According to r2SCAN, orthorhombic HfAs₂ (Pnma) has a free-carrier plasma energy without interband screening of 1.59 eV, a minimum unscreened plasma energy over polarizations of 1.15 eV, a lowest-energy plasmon of 19.82 eV, a solar absorptance αs (opaque) of 48 %, a visible light transmittance of a 10 nm film of 20 % and a hyperbolic window width of 0.00 eV.

At the r2SCAN level, BaAu2In2 (Pnma) shows a shear elastic modulus of 18.5 GPa, a modulus of elasticity of 50.3 GPa, a Poisson's ratio σ of 0.36, a density of 9.63 g/cc, a bulk modulus of 59.2 GPa and a Ranganathan–Ostoja-Starzewski anisotropy index of 0.56.

According to HSE06, As_{Ge}-Sb_{Ge} in diamond-cubic Ge (remark: shallow levels aren't counted) has an upper limit of the stable charge-state range of 2 e and a q_min (most negative stable charge) of 0 e.

At the HSE06 level, tetragonal Fr₂KAsH₂F₄ (I4/mmm) shows an elastic stiffness c13 of 13.72 GPa, an elastic stiffness c33 of 39.76 GPa, an elastic stiffness c44 of 12.21 GPa, a νH of 0.268, a longitudinal wave velocity of the polycrystalline aggregate of 2.976 km s⁻¹ and a transverse sound velocity vt of the polycrystalline aggregate of 1.676 km s⁻¹.